Crystal	Symmetry	System	measured	Functional	Remark	Result
CuF₂O₃W	P2₁/m	-	-	Boltzmann equation in r2SCAN+U	without scattering by spins	lattice thermal conductivity anisotropy κ_max/κ_min at 300 K (r2SCAN+U, BTE) 1.99; κ_lat along the lowest-conductivity axis (T = 300 K, BTE, r²SCAN+U) 2.23 W m⁻¹ K⁻¹; average κ_lat (r2SCAN+U, 300 K) 3.14 W m⁻¹ K⁻¹
Ra4Hf3S10	I4/mmm	-	-	r2SCAN+rVV10	-	E_hull 0.0 meV per atom; cohesive energy 5.56 eV atom⁻¹; D_calc 6.51 g/cm³; formation energy with SOC -2.168 eV atom⁻¹
hexagonal close-packed Tc	-	-	bulk modulus = 281 GPa (hcp, polycrystal, 298 K)	HSEsol	-	bulk modulus B0 361 GPa
IrTlPbH6	P3m1	-	-	r2SCAN shifted to the HSE06 gap with spin–orbit coupling	-	calculated E_onset − Eg 0.06 eV; photon energy hν at the 10 per micron onset of direct absorption 2.73 eV; α at 589 nm (direct transitions only) 0.00 per μm; limiting efficiency of a 0.5-micrometre-thick solar cell based on the direct absorption spectrum 9.6 %
B₆Mg₄O₁₂Te	I4̄3m	-	-	PBEsol, quasi-harmonic to first order	-	orientationally averaged linear TEC α at T = 300 K (GGA-PBEsol) 2.7 ppm/K; mean linear CTE (300–1000 K, PBEsol) 4.9 ppm/K; average Grüneisen parameter at 300 K (PBEsol) 0.56; thermal pressure coefficient αK_T at 300 K (PBEsol) 1.30 MPa/K
F₆LaV	Fm3̄m	-	-	r2SCAN+U	-	average net Bader charge per La atom 2.41 e; average net Bader charge per V atom 2.17 e; average net Bader charge per F atom -0.76 e
YSi/AlGaAs₂ (001) interface	-	-	-	r2SCAN with HSE06 band edges	this method failed a lab check: a barrier's change between two contacts on one III–V crystal; this method failed a lab check: a barrier's change between two nitrides or other such compounds on Si or Ge	electron injection barrier 0.550 eV; hole injection barrier 1.19 eV
AuMg₂SrZn	I4mm	-	-	r²SCAN	metallic, and in good metals electrons carry most of the heat	bulk modulus divided by modulus of rigidity 2.38; longitudinal wave speed cL 3.65 km/s; transverse sound velocity 1.89 km/s; mean sound velocity vm 2.12 km/s; Debye temperature θD 219 K; theoretical minimum κL 0.50 W m⁻¹ K⁻¹
GaIr₂Mn₄Si	P4̄m2	-	-	r²SCAN	-	site-resolved magnetic moment (Ir) 0.08 Bohr magnetons; site-resolved magnetic moment (Si) 0.04 Bohr magnetons
Zn2Ga2Sn	I4/mmm	-	-	r²SCAN	-	number of 3d electrons per zinc atom in filled states 9.9; band center ε_3d − EF of occupied Zn states -7.83 eV; number of 4s electrons per gallium atom in filled states 1.4; band center ε_4s − EF of occupied Ga states -6.02 eV; number of 4p electrons per gallium atom in filled states 2.4; band center ε_4p − EF of occupied Ga states -4.07 eV
Ba3Pd2Ge4	C2/m	-	-	r²SCAN	-	450 nm reflectance 38 %; 550 nm reflectance 42 %; 633 nm reflectance 43 %; 650 nm reflectance 45 %
LaPt₂TiZn	I4̄m2	-	-	HSE06	-	formation enthalpy -0.9 eV atom⁻¹
Au₅Ir	Cmmm	-	-	r2SCAN-L	-	calculated band gap 0.0 eV
RuPS	P21/c	at 300 K	-	r²SCAN	-	lattice thermal conductivity κL of an individual 100 nm crystallite along the a axis 18 W m⁻¹ K⁻¹; κL along b in a single 100 nm grain 18 W m⁻¹ K⁻¹; lattice thermal conductivity along the c axis within a single 100 nm grain 20 W m⁻¹ K⁻¹
SrCaGa	Pnma	-	-	r²SCAN	-	avg. Bader vol. (Sr) 26.4 Å3; avg. Bader vol. (Ca) 22.4 Å3; avg. Bader vol. (Ga) 52.3 Å3
S₆Ta₂V	Cm	-	-	r2SCAN+rVV10	-	average electron effective mass 4.90 m_e
Mg₄Se₆Sn	Cc	Al substitutional on Mg, Wyck. 4a, frac. coords. 0 0.1 0, most defect-favoring growth limit	-	r2SCAN+rVV10 with HSE06 band edges	-	formation energy (charge +1, Fermi level at VBM) -0.99 eV; formation energy (charge -1, Fermi level at VBM) 3.77 eV
Ca2SnSe4	Cmmm	-	-	GW (G0W0@r2SCAN)	-	calculated lowest direct band-gap energy E_dir 1.639 eV; median optical transition energy E_med 6.471 eV
TiNH	F-43m	-	-	PBEsol	doubtful: the cell's symmetry or starting geometry may have kept it from a lower structure	lowest optical phonon frequency at Γ (imaginary shown as negative) -176.0 cm^-1
SnSrTe₂(1 0 1)	C2/m	-	-	r²SCAN	-	specific surface energy 0.2 J m⁻²
O₄Y₂Zn	C2/m	T/K = 300	-	r²SCAN	-	cubic-to-harmonic force ratio in percent at classical thermal displacements 15; 4ph percentage of the scattering rate of heat-carrying modes 26; percent of lattice heat conduction due to interband phonon tunneling 26
AuBa₄Ga	P4/mmm	-	-	r2SCAN+SOC	-	density of states within about 0.4 eV of the Fermi energy 0.926 states/eV per atom
BaMgO₇Si₂Sr	P2₁	Al substitutional on Si, Wyck. 2a, frac. coords. 0.46 0.2 0.88, most defect-favoring growth limit	-	r2SCAN with HSE06 band edges	-	defect formation enthalpy with the Fermi energy at midgap 0.66 eV
body-centered cubic K	-	-	Young's modulus = 3.6 GPa (bcc), Poisson's ratio = 0.35 (bcc, 298 K, annealed), C11 = 3.715 GPa (single crystal), C12 = 3.14 GPa (cubic, single crystal, 295 K)	rev-vdW-DF2	-	orientation-averaged Young's modulus 3.18 GPa; ν_iso 0.363; single-crystal elastic constant C11 4.2 GPa; single-crystal elastic constant C12 3.7 GPa; single-crystal elastic constant C13 3.7 GPa
SrCF	C2/m	F vacancy, in the growth that favours it most	-	r2SCAN with HSE06 band edges	-	defect formation enthalpy with the Fermi energy at midgap -0.84 eV
AuI₆Tl	P1̄	-	-	r2SCAN with spin–orbit coupling	-	r²SCAN bandgap including SOC 0.65 eV
As₂Pd₅Sr	Immm	-	-	r²SCAN	-	electric field gradient (EFG) Vzz at strontium nuclei -1.52 ×10²¹ V/m²; EFG asymmetry (Sr) 0.59; magnitude of e²qQ/h at the Sr site 11.2 MHz; Sr NQR frequency ν_NQR (highest line) 1.81 MHz; electric field gradient (EFG) Vzz at arsenic nuclei 10.2 ×10²¹ V/m²; EFG asymmetry (As) 0.94
Bi₃InZr₅	P6₃/mcm	-	-	r²SCAN	-	absorptive part of the interband relative permittivity at 0.5 eV 65; absorptive part of the interband relative permittivity at 0.75 eV 54; absorptive part of the interband relative permittivity at 1 eV 41; absorptive part of the interband relative permittivity at 1.25 eV 31; absorptive part of the interband relative permittivity at 1.5 eV 27; absorptive part of the interband relative permittivity at 2 eV 19
BiFO₂Zn	P2₁/m	-	-	r2SCAN+rVV10	-	average electron effective mass 0.78 m_e
ST12 Ge	-	-	Ge (Fd-3m): zone-centre LO phonon = 38 meV (n-type and p-type, same value, electron tunneling spectroscopy)	r²SCAN	-	frequency ω of the strongest infrared-active mode 137 cm^-1; infrared intensity IIR of the strongest IR-active phonon 7.63 km/mol; total IR intensity 14.0 km/mol; highest polar LO phonon frequency 274 cm^-1
MnH₃C₇O₃	P1̄	-	-	r2SCAN+rVV10	-	electron density-of-states effective mass 13 m_e; effective DOS Nc (T = 300 K) 1.1e+21 cm⁻³; energy of the next conduction band above the lowest one 1.02 eV; hole mass 35 m_e; density-of-states mass md* for holes 15 m_e; valence-band effective DOS at 300 K 1.5e+21 cm⁻³
ZnPdF5	C2/c	-	-	r²SCAN	-	mean atomic volume 14 Å³/atom